Simulation summary

NbCuCs2Se4 (Fddd, #70) was studied in r2SCAN+D4, where its unit cell volume equals 2156 Å³ and its number of atoms in the cell equals 64. BaLaAgTe2S (Cmcm) was studied in r2SCAN+rVV10, where its unit cell volume (Z = 4) equals 739.0 Å³. Within DFT-r2SCAN, Pt3ZrSi2 (P6/mmm, #191) is found to have a unit cell volume of 96.90 Å³ and a number of atoms in the cell of 6. Within DFT-r2SCAN, Nb8Sr5O24 (Pm-3m, #221) is found to have a unit cell volume (37 atoms) of 503.2 Å³. Within DFT-PBEsol, TlLi2AsI6 (R-3, #148) is found to have a unit cell volume (hexagonal axes, 30 atoms) of 1075 Å³. ZnMg3Te4 (P-43m, #215) was studied in PET-OMat-S (machine-learned potential), where its unit cell volume equals 266.5 Å³ and its number of formula units Z equals 1. Within DFT-HSE06, Sn15TiCa8O40 (Cm, #8) is found to have a unit cell volume (128 atoms) of 1801 Å³. Within PET-MAD-S 1.6 (machine-learned potential), MgCd6Se5Te2 (R3m) is found to have a unit cell volume (hexagonal axes) of 1273 Å³, a number of formula units Z of 3 and a volume per atom of 30.31 Å³. Within DFT-PBE, MoVN2 (P-3m1, #164) is found to have a unit cell volume (Z = 1) of 37.60 Å³. Within DFT-HSE06, OsNbAs (F-43m, #216) is found to have a unit cell volume of 211.1 Å³ and a number of formula units Z of 4. B6N5P (Cm, #8) was studied in SevenNet-l3i5 (machine-learned potential), where its unit cell volume (24 atoms) equals 160.3 Å³. Within r2SCAN+U, MoBO4 (I41/amd, #141) is found to have a unit cell volume of 212.6 Å³ and a number of atoms in the cell of 24. Within DFT-HSE06, Al2Ga2As3Sb (Cmm2, #35) is found to have a unit cell volume of 390.9 Å³, a number of atoms in the cell of 16 and a volume per atom of 24.43 Å³. Bi2MnEu (I4/mmm, #139) was studied in r2SCAN+rVV10, where its unit cell volume equals 451.8 Å³ and its number of atoms in the cell equals 16. gamma-WBi2O6 was studied in rev-vdW-DF2, where its unit cell volume equals 496.4 Å³, its number of atoms in the cell equals 36 and its volume per atom equals 13.79 Å³. ReMn3Sr4Si4 (I-42m, #121) was studied in r2SCAN+rVV10, where its unit cell volume equals 596.7 Å³ and its number of formula units Z equals 2.